Computed values

Calculations on Co2 Nb1 in Immm with SOGGA yield a unit cell volume of 74.36 Å³ and a number of atoms in the cell of 6.

Calculations on W4MnSi2 in Ima2 with r2SCAN meta-GGA yield a cell volume of 794.6 Å³, a number of atoms in the cell of 56 and a volume per atom of 14.19 Å³.

Calculations on MgH2 in P-3m1 with r²SCAN+rVV10 yield a cell volume V of 34.32 Å³ and a number of formula units Z of 1.

With PET-MAD-S 1.6 (machine-learned potential), we obtain for Ag2Tl2S3Se in P1 a volume of the conventional unit cell (8 atoms) of 211.5 Å³.

With r²SCAN+rVV10, we obtain for tantala (Ta2O5) in I4/mmm a cell volume V (112 atoms) of 1576 Å³ and a volume per atom of 14.07 Å³.

With HSEsol, we obtain for Cu3 O6 Ta1 Zn2 in C2/m a unit-cell volume of 281.8 Å³ and a number of atoms in the cell of 24.

With r2SCAN meta-GGA, we obtain for Ge2 Ho2 Os1 in C2/m a unit cell volume of 405.4 Å³ and a number of atoms in the cell of 20.

With PBE+D3(BJ), we obtain for AlBNAs in P-6m2 a volume of the conventional unit cell of 59.94 Å³ and a number of formula units Z of 1.

Calculations on Al2 Ni3 Ta1 in P4/mmm with optPBE-vdW yield a unit cell volume (Z = 1) of 77.51 Å³.

Calculations on Cd1 Pb1 S2 in R-3m with DFT (PBEsol) yield a conventional cell volume (hexagonal axes) of 269.3 Å³ and a number of atoms in the cell of 12.

Calculations on Au4 Co1 Zn5 in P4/mmm with r2SCAN meta-GGA yield a conventional cell volume of 149.4 Å³ and a number of atoms in the cell of 10.

Calculations on Al4 Sr1 in I4/mmm with PET-MAD-S 1.6 (machine-learned potential) yield a cell volume V (Z = 2) of 221.8 Å³.

With MS2, we obtain for Ag1 Mg2 Y1 in F-43m a cell volume of 352.2 Å³, a number of formula units Z of 4 and a volume per atom of 22.01 Å³.

Calculations on Ba2 Pt1 Sn1 in Cmcm with HSE06 hybrid DFT yield a volume of the conventional unit cell (Z = 4) of 545.0 Å³ and a volume per atom of 34.06 Å³.

Calculations on Zr3Al in P63/mmc with EAM (force field) yield a unit-cell volume (Z = 2) of 178.7 Å³.

Calculations on Bi1 Sb3 Se1 Te5 in Cm with rev-vdW-DF2 (remark: doubtful: it relaxed to a cell whose proportions differ from the given one's by over 8%) yield a cell volume V (20 atoms) of 644.4 Å³.

Calculations on ZrAg2In in P4mm with r2SCAN meta-GGA yield a unit cell volume of 78.63 Å³, a number of atoms in the cell of 4 and a volume per atom of 19.66 Å³.

With r2SCAN meta-GGA, we obtain for cubic V4GaS8 a conventional cell volume (Z = 4) of 913.4 Å³.

Calculations on MoN in P63/mmc with DFT (PBEsol) yield a cell volume V of 78.47 Å³ and a number of atoms in the cell of 8.

Calculations on Cu2 O2 Pb1 in I41/amd with DFT (PBEsol) yield a unit cell volume of 293.9 Å³ and a number of formula units Z of 4.

With DFT (PBEsol), we obtain for Ba1 Hg4 Sr2 in Immm a volume of the unit cell of 442.5 Å³, a number of formula units Z of 2 and a volume per atom of 31.60 Å³.

Calculations on Ag1 Cu2 Se4 Ta1 in P-42m with r²SCAN+rVV10 yield a conventional cell volume of 193.4 Å³ and a number of formula units Z of 1.

With r2SCAN meta-GGA, we obtain for In1 Na1 Pd2 in Fm-3m a volume of the conventional unit cell (Z = 4) of 274.1 Å³.

With BEEF-vdW, we obtain for Ca4SeS2Te in Pmmm a unit cell volume of 217.2 Å³ and a number of formula units Z of 1.